Simulation summary

RbScGeCl6 (P312), -1.5% biaxial strain in the (10-10) plane
functional: r²SCAN+rVV10
energy relative to the unstrained cell: 0.632 meV/atom
mean in-plane stress, positive in tension: -0.227 GPa

YInO3 (Pnma), +1.5% biaxial strain in the (001) plane
functional: r²SCAN+D3(BJ)-ATM
energy relative to the unstrained cell: 4.908 meV/atom
mean in-plane stress, positive in tension: 4.007 GPa

Mn2Rh3Sb (P-3m1), -3% biaxial strain in the (0001) plane
functional: PET-OMat-S (machine-learned potential)
energy relative to the unstrained cell: 27.28 meV/atom
mean in-plane stress, positive in tension: -9.759 GPa

Mg2ZnO3 (I4/mmm), +1.2% uniaxial strain along [110]
functional: AM05
energy relative to the unstrained cell: 0.877 meV/atom
uniaxial stress, positive in tension: 2.430 GPa

Ga3P2Sb (I-4m2), +2.4% biaxial strain in the (001) plane, other dimensions held
functional: PET-OMat-S (machine-learned potential)
energy relative to the unstrained cell: 11.31 meV/atom
mean in-plane stress, positive in tension: 3.011 GPa

L12-ordered CoPt3, +1.5% uniaxial strain along [110]
functional: MEAM (force field)
energy relative to the unstrained cell: 1.936 meV/atom
uniaxial stress, positive in tension: 2.785 GPa

Ag12CuIn3 (P4/mmm), -2.4% uniaxial strain along [110]
functional: PBEsol
remark: doubtful
energy relative to the unstrained cell: 3.882 meV/atom

Ga2S2Te (Cc), -1.5% uniaxial strain along [100]
functional: r²SCAN+SOC
energy relative to the unstrained cell: 0.986 meV/atom
uniaxial stress, positive in tension: -0.824 GPa

PtSSe (R-3m), +1.8% shear strain between [1-100] and [0001]
functional: rVV10
energy relative to the unstrained cell: 0.209 meV/atom
shear stress: 0.162 GPa

delafossite ScCuO2 (R-3m), -2.4% uniaxial strain along [1-100]
functional: SevenNet-0 (machine-learned potential)
energy relative to the unstrained cell: 3.324 meV/atom
uniaxial stress, positive in tension: -3.413 GPa

LiCdInSe3 (Cm), +3% biaxial strain in the (010) plane, other dimensions held
functional: MACE-MPA-0 (machine-learned potential)
energy relative to the unstrained cell: 10.50 meV/atom
mean in-plane stress, positive in tension: 1.861 GPa

CaC2-type BaO2, -3% uniaxial strain along [100], other dimensions held
functional: GAM
energy relative to the unstrained cell: 7.034 meV/atom
uniaxial stress, positive in tension: -4.021 GPa

Sr2CdAsSb (Cmc2_1), +1.5% biaxial strain in the (010) plane
functional: PBEsol
energy relative to the unstrained cell: 3.362 meV/atom
mean in-plane stress, positive in tension: 1.163 GPa

ordered YSc0.5In0.5N2 (P4/mmm), +3% biaxial strain in the (001) plane
functional: optB86b-vdW
energy relative to the unstrained cell: 24.00 meV/atom
mean in-plane stress, positive in tension: 9.048 GPa

Hf2S (P6_3/mmc), +2.4% uniaxial strain along [11-20]
functional: SevenNet-l3i5 (machine-learned potential)
energy relative to the unstrained cell: 4.202 meV/atom
uniaxial stress, positive in tension: 2.891 GPa

HfGeO4 (Cmmm), +2% biaxial strain in the (001) plane
functional: PBEsol
energy relative to the unstrained cell: 9.850 meV/atom
mean in-plane stress, positive in tension: 7.289 GPa

Fr9Bi2Sb (Immm), -2.25% biaxial strain in the (010) plane, other dimensions held
functional: PET-MAD-S 1.6 (machine-learned potential)
remark: doubtful: it relaxed to a cell whose proportions differ from the given one's by over 8%
energy relative to the unstrained cell: 5.867 meV/atom
mean in-plane stress, positive in tension: -0.714 GPa

ZnCN2 (I-42d), -1% uniaxial strain along [110]
functional: r²SCAN
energy relative to the unstrained cell: 0.224 meV/atom
uniaxial stress, positive in tension: -0.547 GPa

α-B, +1.5% uniaxial strain along [11-20], other dimensions held
functional: rMS-RPBEl
energy relative to the unstrained cell: 2.171 meV/atom
uniaxial stress, positive in tension: 6.443 GPa

BiSbSeTe2 (P2/m), +1.5% uniaxial strain along [010]
functional: BEEF-vdW
energy relative to the unstrained cell: 1.213 meV/atom
uniaxial stress, positive in tension: 0.748 GPa

face-centered tetragonal In, +3% biaxial strain in the (100) plane
functional: r²SCAN+SOC
remark: doubtful
energy relative to the unstrained cell: 10.03 meV/atom

α-Ga2O3 (R-3c), +2.4% biaxial strain in the (10-10) plane
functional: MACE-MPA-0 (machine-learned potential)
energy relative to the unstrained cell: 11.01 meV/atom
mean in-plane stress, positive in tension: 7.214 GPa

SnSiO4 (I-4), -1.2% uniaxial strain along [100]
functional: LDA
energy relative to the unstrained cell: 0.173 meV/atom
uniaxial stress, positive in tension: -0.283 GPa

Nb6Cr2Sn (Imm2), +3% biaxial strain in the (001) plane
functional: PET-MAD-S 1.6 (machine-learned potential)
energy relative to the unstrained cell: 19.64 meV/atom
mean in-plane stress, positive in tension: 6.039 GPa